Computed values

formula; space group; measured; theory; result
monoclinic CuVCl4; No. 10; -; r2SCAN+U+rVV10; "energy above the convex hull 3 meV per atom; DOS at the Fermi level 0.57 per eV per atom; unrenormalized Sommerfeld coefficient γ0 8.04 mJ/(mol K²); D_calc 3.38 g cm⁻³"
LaIr3Sn2; P6/mmm; -; r²SCAN; "energy above the convex hull 75 meV per atom; cohesive energy of the solid 5.80 eV/atom; DOS at the Fermi level 0.46 per eV per atom; unrenormalized Sommerfeld coefficient γ0 6.48 mJ/(mol K²); D_calc 13.08 g cm⁻³; ΔEf with SOC -0.471 eV/atom"
Sc8Te3; C2/m; -; r²SCAN; "energy above the convex hull 0.0 meV per atom; cohesive energy of the solid 4.31 eV/atom; DOS at the Fermi level 0.69 per eV per atom; unrenormalized Sommerfeld coefficient γ0 17.9 mJ/(mol K²); D_calc 4.66 g cm⁻³; ΔEf with SOC -0.756 eV/atom"
Pd3As2; Ibam; -; r²SCAN; "energy above the convex hull 17 meV per atom; cohesive energy of the solid 3.96 eV/atom; DOS at the Fermi level 0.38 per eV per atom; unrenormalized Sommerfeld coefficient γ0 4.50 mJ/(mol K²); D_calc 9.33 g cm⁻³"
orthorhombic PdPtSi; No. 62; -; r²SCAN; "energy above the convex hull 0.0 meV per atom; cohesive energy of the solid 5.56 eV/atom; DOS at the Fermi level 0.18 per eV per atom; unrenormalized Sommerfeld coefficient γ0 1.26 mJ/(mol K²); D_calc 12.58 g cm⁻³; ΔEf with SOC -0.728 eV/atom"
orthorhombic SrPdZn3; No. 63; -; r²SCAN; "energy above the convex hull 38 meV per atom; cohesive energy of the solid 2.47 eV/atom; DOS at the Fermi level 0.42 per eV per atom; unrenormalized Sommerfeld coefficient γ0 4.95 mJ/(mol K²); D_calc 6.47 g cm⁻³"
monoclinic In2GaBi; No. 11; -; r2SCAN+rVV10; "energy above the convex hull 78 meV per atom; cohesive energy of the solid 2.66 eV/atom; DOS at the Fermi level 0.46 per eV per atom; unrenormalized Sommerfeld coefficient γ0 4.32 mJ/(mol K²); D_calc 8.17 g cm⁻³; ΔEf with SOC 0.054 eV/atom"
NbMnRhGa; F-43m; -; r²SCAN; "energy above the convex hull 149 meV per atom; cohesive energy of the solid 4.85 eV/atom; DOS at the Fermi level 0.69 per eV per atom; unrenormalized Sommerfeld coefficient γ0 6.52 mJ/(mol K²); D_calc 9.00 g cm⁻³"
orthorhombic FeNi; No. 62; FeNi (tetrataenite, P4/mmm): density = 8.28 g/cm³; r²SCAN; "energy above the convex hull 52 meV per atom; cohesive energy of the solid 4.71 eV/atom; DOS at the Fermi level 0.74 per eV per atom; unrenormalized Sommerfeld coefficient γ0 3.50 mJ/(mol K²); D_calc 8.44 g cm⁻³"
hexagonal Sc4BiP3; No. 194; -; r²SCAN; "energy above the convex hull 0.0 meV per atom; cohesive energy of the solid 5.05 eV/atom; DOS at the Fermi level 0.28 per eV per atom; unrenormalized Sommerfeld coefficient γ0 5.20 mJ/(mol K²); D_calc 4.86 g cm⁻³; ΔEf with SOC -1.480 eV/atom"
tetragonal Ca2Au3; No. 127; -; r²SCAN; "energy above the convex hull 30 meV per atom; cohesive energy of the solid 3.67 eV/atom; DOS at the Fermi level 0.33 per eV per atom; unrenormalized Sommerfeld coefficient γ0 3.85 mJ/(mol K²); D_calc 9.61 g cm⁻³; ΔEf with SOC -0.773 eV/atom"
SrNi2Ir3; P6/mmm; -; r²SCAN; "energy above the convex hull 33 meV per atom; cohesive energy of the solid 5.58 eV/atom; DOS at the Fermi level 0.94 per eV per atom; unrenormalized Sommerfeld coefficient γ0 13.32 mJ/(mol K²); D_calc 13.36 g cm⁻³; ΔEf with SOC -0.179 eV/atom"
monoclinic Ca3Zn3In; No. 12; -; r²SCAN; "energy above the convex hull 57 meV per atom; cohesive energy of the solid 2.20 eV/atom; DOS at the Fermi level 0.64 per eV per atom; unrenormalized Sommerfeld coefficient γ0 10.57 mJ/(mol K²); D_calc 4.03 g cm⁻³"
trigonal Mo3Fe8Ru; No. 156; -; r²SCAN; "energy above the convex hull 155 meV per atom; cohesive energy of the solid 4.89 eV/atom; DOS at the Fermi level 0.98 per eV per atom; unrenormalized Sommerfeld coefficient γ0 27.6 mJ/(mol K²); D_calc 8.97 g cm⁻³"
cubic SrLaIr4; No. 216; -; r²SCAN; "energy above the convex hull 17 meV per atom; cohesive energy of the solid 6.27 eV/atom; DOS at the Fermi level 1.05 per eV per atom; unrenormalized Sommerfeld coefficient γ0 14.82 mJ/(mol K²); D_calc 14.47 g cm⁻³; ΔEf with SOC -0.563 eV/atom"
tetragonal Ta3Ir4Al; No. 123; -; r²SCAN; "energy above the convex hull 6 meV per atom; cohesive energy of the solid 7.77 eV/atom; DOS at the Fermi level 0.57 per eV per atom; unrenormalized Sommerfeld coefficient γ0 10.80 mJ/(mol K²); D_calc 18.25 g cm⁻³; ΔEf with SOC -0.766 eV/atom"
tetragonal TaV2Ga2; No. 127; -; r²SCAN; "energy above the convex hull 68 meV per atom; cohesive energy of the solid 4.84 eV/atom; DOS at the Fermi level 0.39 per eV per atom; unrenormalized Sommerfeld coefficient γ0 4.55 mJ/(mol K²); D_calc 9.44 g cm⁻³; ΔEf with SOC -0.249 eV/atom"
tetragonal MgMnGa2; No. 123; -; r²SCAN; "energy above the convex hull 66 meV per atom; cohesive energy of the solid 2.80 eV/atom; DOS at the Fermi level 0.32 per eV per atom; unrenormalized Sommerfeld coefficient γ0 3.00 mJ/(mol K²); D_calc 5.60 g cm⁻³"
Cr2MnRu; P4mm; -; r²SCAN; "energy above the convex hull 83 meV per atom; cohesive energy of the solid 4.12 eV/atom; DOS at the Fermi level 0.33 per eV per atom; unrenormalized Sommerfeld coefficient γ0 3.08 mJ/(mol K²); D_calc 8.03 g cm⁻³"
monoclinic Sr3Rh3P; No. 12; -; r²SCAN; "energy above the convex hull 35 meV per atom; cohesive energy of the solid 4.18 eV/atom; DOS at the Fermi level 0.47 per eV per atom; unrenormalized Sommerfeld coefficient γ0 7.84 mJ/(mol K²); D_calc 5.85 g cm⁻³"
orthorhombic NbMoRhPt; No. 47; -; r²SCAN; "energy above the convex hull 35 meV per atom; cohesive energy of the solid 6.27 eV/atom; DOS at the Fermi level 0.48 per eV per atom; unrenormalized Sommerfeld coefficient γ0 4.52 mJ/(mol K²); D_calc 13.2 g cm⁻³; ΔEf with SOC -0.469 eV/atom"
orthorhombic Sc2FeIrGa4; No. 38; -; r²SCAN; "energy above the convex hull 104 meV per atom; cohesive energy of the solid 4.49 eV/atom; DOS at the Fermi level 0.51 per eV per atom; unrenormalized Sommerfeld coefficient γ0 9.68 mJ/(mol K²); D_calc 7.82 g cm⁻³; ΔEf with SOC -0.582 eV/atom"
Sb4S3; R-3m; -; r2SCAN+rVV10; "energy above the convex hull 77 meV per atom; cohesive energy of the solid 3.07 eV/atom; DOS at the Fermi level 0.09 per eV per atom; unrenormalized Sommerfeld coefficient γ0 1.40 mJ/(mol K²); D_calc 5.23 g cm⁻³; ΔEf with SOC -0.143 eV/atom"
tetragonal Hf2Ni2Sb; No. 127; -; r²SCAN; "energy above the convex hull 21 meV per atom; cohesive energy of the solid 5.48 eV/atom; DOS at the Fermi level 0.32 per eV per atom; unrenormalized Sommerfeld coefficient γ0 3.80 mJ/(mol K²); D_calc 11.82 g cm⁻³; ΔEf with SOC -0.568 eV/atom"